First-principles data

1. PtNaKH₆ (P312): HSE06 computed band-gap energy 4.94 eV
2. SnCoLa₃ (P1̄): r2SCAN elastic stiffness constant C44 13.2 GPa, elastic stiffness constant C55 21.1 GPa, elastic stiffness constant C66 19.8 GPa, elastic stiffness constant C14 7.4 GPa, elastic stiffness constant C15 0.0 GPa, elastic stiffness constant C16 5.1 GPa
3. HgEuCsTe₃ (Cmcm): r2SCAN+rVV10 mean Bader atomic volume of cesium 39.0 Å^3, mean Bader atomic volume of europium 20.3 Å^3, mean Bader atomic volume of mercury 27.3 Å^3, mean Bader atomic volume of tellurium 46.6 Å^3
4. CuBiS₂ (Pm): r2SCAN mean Bader atomic volume of bismuth 24.6 Å^3, mean Bader atomic volume of copper 14.0 Å^3, mean Bader atomic volume of sulfur 25.4 Å^3
5. Y₃PAs₂ (C2/m): LDA D(E) averaged from about 0.4 eV below to about 0.4 eV above EF 0.130 states/eV per atom
6. Ta₄C₅ (I4/m): SOGGA (remark: doubtful: it includes the strain energy of another functional's geometry) ΔEf -0.12 eV atom⁻¹
7. In11Sn (P6/mmm): r2SCAN g(EF) 0.46 per eV per atom
8. Zn₃Hg₃Se₄Te₂ (Cm): r2SCAN (remark: without LO-TO splitting) highest-frequency Γ mode without LO–TO splitting 205 cm⁻¹